Formula; Space group; Functional; Result; expt.
Ag2ScY; P4/mmm; r2SCAN; "energy above hull 25 meV/atom; cohesive energy 3.74 eV/atom; states at Fermi level 0.61 per eV per atom; unenhanced Sommerfeld coefficient 5.76 mJ/(mol K²); density 6.62 g/cm³"; -
C2Hf3; Fddd; r2SCAN; "energy above hull 0.0 meV/atom; cohesive energy 7.79 eV/atom; states at Fermi level 0.27 per eV per atom; unenhanced Sommerfeld coefficient 3.25 mJ/(mol K²); density 12.45 g/cm³; formation energy with spin-orbit coupling -0.931 eV/atom"; -
Si2Y2Zr; P4/mbm; r2SCAN; "energy above hull 83 meV/atom; cohesive energy 5.43 eV/atom; states at Fermi level 0.49 per eV per atom; unenhanced Sommerfeld coefficient 5.75 mJ/(mol K²); density 4.83 g/cm³"; -
Cu3La3Mg; Cmcm; r2SCAN; "energy above hull 36 meV/atom; cohesive energy 3.73 eV/atom; states at Fermi level 0.77 per eV per atom; unenhanced Sommerfeld coefficient 12.74 mJ/(mol K²); density 6.20 g/cm³"; -
MgRh4Zn2Zr; P4/mmm; r2SCAN; "energy above hull 0.0 meV/atom; cohesive energy 4.70 eV/atom; states at Fermi level 0.35 per eV per atom; unenhanced Sommerfeld coefficient 6.64 mJ/(mol K²); density 9.35 g/cm³"; -
Ag2PtSc8; C2/m; r2SCAN; "energy above hull 29 meV/atom; cohesive energy 4.33 eV/atom; states at Fermi level 0.45 per eV per atom; unenhanced Sommerfeld coefficient 11.6 mJ/(mol K²); density 5.35 g/cm³; formation energy with spin-orbit coupling -0.365 eV/atom"; -
Sr2MnPt3Si4; P-4m2; r2SCAN; "energy above hull 36 meV/atom; cohesive energy 5.11 eV/atom; states at Fermi level 0.39 per eV per atom; unenhanced Sommerfeld coefficient 9.1 mJ/(mol K²); density 8.35 g/cm³; formation energy with spin-orbit coupling -0.853 eV/atom"; -
Mg2Au4ZnGe; R-3m; r2SCAN; "energy above hull 85 meV/atom; cohesive energy 3.12 eV/atom; states at Fermi level 0.28 per eV per atom; unenhanced Sommerfeld coefficient 5.28 mJ/(mol K²); density 11.82 g/cm³; formation energy with spin-orbit coupling -0.310 eV/atom"; -
CrTiV4; P21/m; r2SCAN; "energy above hull 47 meV/atom; cohesive energy 4.44 eV/atom; states at Fermi level 0.78 per eV per atom; unenhanced Sommerfeld coefficient 11.04 mJ/(mol K²); density 5.92 g/cm³"; -
Ag3Zn4; I4/mmm; r2SCAN; "energy above hull 29 meV/atom; cohesive energy 2.09 eV/atom; states at Fermi level 0.24 per eV per atom; unenhanced Sommerfeld coefficient 3.99 mJ/(mol K²); density 9.03 g/cm³"; -
Sr2CoCuN; P4/mmm; r2SCAN; "energy above hull 105 meV/atom; cohesive energy 3.71 eV/atom; states at Fermi level 0.45 per eV per atom; unenhanced Sommerfeld coefficient 5.30 mJ/(mol K²); density 5.07 g/cm³"; -
NiTe; R3m; r2SCAN; "energy above hull 4 meV/atom; cohesive energy 3.65 eV/atom; states at Fermi level 0.53 per eV per atom; unenhanced Sommerfeld coefficient 2.48 mJ/(mol K²); density 8.09 g/cm³; formation energy with spin-orbit coupling -0.184 eV/atom"; "NiTe (NiAs type, P63/mmc): density 8.08 g/cm³ (powder, pycnometry); NiTe (P63/mmc): cohesive energy 660 kJ/mol (heats of formation); NiTe (hexagonal, P63/mmc): formation enthalpy -35.6 kJ/mol (298 K)"